DFT results

Calculations on NbWHf2O8 in Pm with MACE-MPA-0 (machine-learned potential) yield a volume of the conventional unit cell of 152.0 Å³ and a number of formula units Z of 1.